Simulation summary

Crystal  Space group  Theory  Result
Pd2GaAl2  P-3m1  r2SCAN meta-GGA  unit cell volume (Z = 1) 79.87 Å³
La23HfAl72  P-6m2  r2SCAN meta-GGA  unit-cell volume 2125 Å³; number of atoms in the cell 96
BrClH2Na4O2  No. 6  OFR2  unit cell volume 153.2 Å³; number of atoms in the cell 10
Ge5Si  No. 119  DFT-LDA  conventional cell volume (12 atoms) 256.8 Å³
Cs2SnI6  Fm-3m  PBE+D3  volume of the unit cell 1576 Å³; number of formula units Z 4
Ba2HO3Sc  No. 107  r2SCAN meta-GGA  unit cell volume 234.4 Å³; number of formula units Z 2
La2P3Y  No. 164  r2SCAN+rVV10  volume of the conventional unit cell 155.8 Å³; number of formula units Z 1
BiSbTe3  No. 12  PET-OMat-S+D3(BJ) (machine-learned potential)  conventional cell volume 660.7 Å³; number of atoms in the cell 20
In2LiRh  No. 225  r2SCAN meta-GGA  volume of the conventional unit cell 269.9 Å³; number of atoms in the cell 16; volume per atom 16.87 Å³
ZnSn3O4  Pmm2  DFT-LDA  conventional cell volume (8 atoms) 133.2 Å³; volume per atom 16.65 Å³
LiPt2Zn  No. 187  r2SCAN meta-GGA  unit cell volume (4 atoms) 56.76 Å³
AgAlTiTe4  I-4  BEEF-vdW  unit cell volume 479.7 Å³; number of atoms in the cell 14